Computed values

We ran DFT-PBEsol on CaBaAs2 (space group P-6m2) (+1% strain applied along the [1-100] axis) and found that its lowest optical phonon at the zone centre (negative if imaginary) is 92.23 cm⁻¹.
We ran HISS on Zn2Cu2MgSr (space group P-3m1) (fixed SrMgAu2Zn2 cell) and found that its lowest optical phonon at the zone centre (negative if imaginary) is 70.58 cm⁻¹.
When FeLiF6 (space group R-3) is calculated with DFT-PBEsol, the lowest optical phonon at the zone centre (negative if imaginary) is 82.27 cm⁻¹.
When hexagonal WSi2 (space group P6222) (+1.6% uniaxial strain along [11-20], other dimensions held) is calculated with N12, the lowest optical phonon at the zone centre (negative if imaginary) is 133.9 cm⁻¹.
We ran PET-OMat-S (machine-learned potential) on Sr2CdAsSb (space group Cmc21) and found that its lowest optical phonon at the zone centre (negative if imaginary) is 49.61 cm⁻¹.
When Hg4SeTe3 (space group P-4m2) is calculated with DFT-PBEsol (remark: metallic, and in good metals electrons carry most of the heat; the lattice part leaves out scattering by electrons, so may be too high), the lowest optical phonon at the zone centre (negative if imaginary) is 16.50 cm⁻¹, the mean lattice thermal conductivity at 300 K is 1.052 W/(m K), the lattice thermal conductivity across the c axis at 300 K is 1.096 W/(m K), the lattice thermal conductivity along the c axis at 300 K is 0.963 W/(m K) and the mean lattice thermal conductivity at 300 K with a single isotope of each element is 1.054 W/(m K).
When MoRbF6 (space group R-3) is calculated with DFT-r2SCAN, the lowest optical phonon at the zone centre (negative if imaginary) is -146.7 cm⁻¹.
We ran DFT-PBEsol on Na2SiSeO6 (space group R3) (+2.25% biaxial strain in the (11-20) plane) and found that its lowest optical phonon at the zone centre (negative if imaginary) is 179.1 cm⁻¹, its mean electronic relative permittivity is 3.316 and its long-wavelength refractive index (mean over directions) is 1.821.